Computed values

Ba₂CaIn₃Sn₄ (space group P4̄m2, #115) by r2SCAN => energy above the hull (EAH) 89 meV/atom, E_coh per atom 3.16 eV atom⁻¹, N(EF) 0.49 per eV per atom, unrenormalised electronic heat capacity coefficient 11.7 mJ/(mol K²), ρ_calc 5.78 g/cm³, heat of formation with spin-orbit effects included -0.526 eV atom⁻¹